| Formula | Space group | Method | Result |
|---|---|---|---|
| AlVO₄ | I4̄, no. 82 | r2SCAN | unit cell volume 245.0 Å³; number of formula units Z 2 |
| Ba₅As₃H | P6₃/mcm, no. 193 | PBEsol | unit cell volume 570.7 Å³; number of formula units Z 2 |
| CaIr3Si2 | Imma | r2SCAN | unit cell volume 385.4 Å³; number of atoms in the cell 24 |
| baddeleyite-type TiO₂ | - | r2SCAN | unit cell volume 116.0 Å³; number of formula units Z 4 |
| BaPtTeO₆ | P312, no. 149 | r2SCAN | unit cell volume (9 atoms) 139.5 Å³; volume per atom 15.50 Å³ |
| NbSTe | P-6m2 | PBE+D3(BJ) | unit cell volume (6 atoms) 129.1 Å³ |
| ScAlGe | I4/mmm, no. 139 | r2SCAN | unit cell volume 214.3 Å³; number of formula units Z 4 |
| Ba₄Mn₃PuO₁₂ | C2/m, no. 12 | r2SCAN+U | unit cell volume 558.4 Å³; number of formula units Z 2 |
| MgAl2Se4 | R-3m | r2SCAN+rVV10 | unit cell volume (hexagonal axes, 21 atoms) 502.9 Å³ |
| W₂ZrS₂Se₄ | P3m1, no. 156 | r2SCAN+D3(BJ) | unit cell volume (9 atoms) 193.9 Å³; volume per atom 21.54 Å³ |
| Yb₂U₃O₂N₃ | I4/mmm, no. 139 | r2SCAN | unit cell volume (Z = 2) 287.4 Å³ |
| BaSrPtI | P21/m | r2SCAN+SOC | unit cell volume 282.8 Å³; number of atoms in the cell 8 |
| CsGdMgTe₃ | Cmcm, no. 63 | r2SCAN | unit cell volume 934.3 Å³; number of formula units Z 4; volume per atom 38.93 Å³ |
| TaW₂MoP₄ | Amm2, no. 38 | HSE06 | unit cell volume 232.5 Å³; number of formula units Z 2 |
| Sr6Se3TeS2 | C2/m | r2SCAN | unit cell volume 741.6 Å³; number of formula units Z 2 |
| BaTaS₃ | Pm3̄m, no. 221 | r2SCAN | unit cell volume (Z = 1) 114.8 Å³; volume per atom 22.96 Å³ |
| Sr₁₃La₆O₁₉ | R3̄, no. 148 | r2SCAN | unit cell volume (hexagonal axes) 1951 Å³; number of formula units Z 3 |
| KCaBO₃ | P6₃/mmc, no. 194 | r2SCAN | unit cell volume (12 atoms) 161.4 Å³ |
| MgCd₂ZnS₄ | P3m1, no. 156 | PBEsol | unit cell volume 182.1 Å³; number of formula units Z 1 |
| DyCu₂Al | P6₃/mmc, no. 194 | r2SCAN | unit cell volume 136.6 Å³; number of atoms in the cell 8 |
| Mg₂Fe₂O₅ | Cmcm, no. 63 | r2SCAN+rVV10 | unit cell volume 346.7 Å³; number of atoms in the cell 36; volume per atom 9.630 Å³ |
| Hf₃Mo₄N₇ | C2/m, no. 12 | r2SCAN | unit cell volume (Z = 2) 306.4 Å³ |
| Hf₄TiSnS₁₂ | P1̄, no. 2 | vdW-DF-cx | unit cell volume 381.0 Å³; number of formula units Z 1 |
| GePtO₄ | I4₁md, no. 109 | HSE06 | unit cell volume (Z = 4) 240.9 Å³; volume per atom 10.04 Å³ |